At the HSE06 level, tetragonal STa2 in P4/nmm shows a calculated band gap E_g of 0.0 eV. According to r2SCAN+U, tetragonal CaO9V4 in P4/n has a largest magnetic moment from the spin density integrated over an atomic sphere of 0.70 μB and an energy of the most stable non-altermagnetic spin configuration with respect to the most stable altermagnetic one of -0.5 meV per magnetic atom. According to B3LYP, lillianite Bi2Pb3S6 (remark: it relaxed far from the starting structure) has a calculated band gap E_g of 1.7 eV. At the r2SCAN+rVV10 with HSE06 band edges level, spinel-structured ZnAl2O4(001) with a Mo(110) overlayer shows a φ_Bn of 2.21 eV. According to r2SCAN, orthorhombic Au2Cs3KO in Immm has an E above hull of 43 meV per atom, a cohesive energy E_c of 2.47 eV per atom, a volumetric mass density of 5.10 g/cc and a heat of formation with spin-orbit effects included of -0.638 eV per atom. At the r2SCAN level, Ba2AuInO4 in P4/mmm shows a minimum gold–oxygen bond distance d_min of 2.00 Å, a minimum indium–oxygen bond distance d_min of 2.08 Å and a minimum barium–oxygen bond distance d_min of 2.83 Å. According to r2SCAN with HSE06 band edges, C on Sn's site in Ta2RuPtSn2 in I-42d (in the growth that favours it most) (remark: further charges may be stable) has a defect formation energy of the +4 charge state for E_F at the valence band edge of 5.03 eV, a defect formation energy of the +3 charge state for E_F at the valence band edge of 5.36 eV, a defect formation energy of the +2 charge state for E_F at the valence band edge of 5.36 eV, a defect formation energy of the +1 charge state for E_F at the valence band edge of 5.74 eV, a defect formation energy of the 0 charge state for E_F at the valence band edge of 5.97 eV and a defect formation energy of the -1 charge state for E_F at the valence band edge of 7.10 eV. According to r2SCAN, cubic AgCu4Yb in F-43m has an unscreened plasma energy of the conduction electrons of 4.37 eV, a lowest plasmon frequency of 9.90 eV, a quasi-static Q_LSPR (−ε_1/ε_2) at 633 nm of 0.52, a solar absorptance at zero transmittance of 33 %, a light transmittance τ_v of a 10 nm layer of 34 % and an average interband contribution to Im(ε) in the 800–2500 nm range of 42. According to r2SCAN+rVV10, Sr4NTe2 in I4/mmm has a lightness (L*) of 42, a redness (a*) of -3, a CIE 1976 b* coordinate of -12 and a chroma (C*_ab) of 12. At the LDA level, the (10-10) hexagonal Al3CoSc3Sn2 surface in P-62m (slab thickness = 12.0 Å) shows a near-Fermi-level density of states (DOS, window half-width ≈ 0.2 eV) of 0.577 states/eV per atom. According to r2SCAN, tetragonal Cu11O16V4 in P-4m2 has a calculated band gap E_g of 0.0 eV. According to r2SCAN, orthorhombic IrMg2RhSn4 in Amm2 has an elastic stiffness C11 of 165 GPa, an elastic stiffness C12 of 79.3 GPa, an elastic stiffness C13 of 64.5 GPa, an elastic stiffness C22 of 138 GPa, an elastic stiffness C23 of 73.9 GPa and an elastic stiffness C33 of 171 GPa. At the r2SCAN level, tetragonal Lu5Ni2Sn in I4/mcm (NSP calculation) shows an incompressibility of 72 GPa. At the r2SCAN level, huntite-type B4Ga3NdO12 (T/K = 300) shows an intragranular κ_lat along the a axis (grain size 100 nm) of 3.9 W/(m K), an intragrain lattice thermal conductivity along b for a grain size of 100 nm of 3.9 W/(m K) and an intragranular κ_lat along the c axis (grain size 100 nm) of 4.5 W/(m K). According to r2SCAN, MgPdP in P21/m has a worst-axis ρ_0λ of 33.9 ×10⁻¹⁶ Ω m². At the r2SCAN+rVV10 level, rhombohedral MgPb4S5 in R-3m shows a volumetric mass density of 6.88 g/cc, a formation energy ΔE_cp relative to the most competing phases of 45 meV per atom and a cohesive energy E_c of 3.79 eV per atom.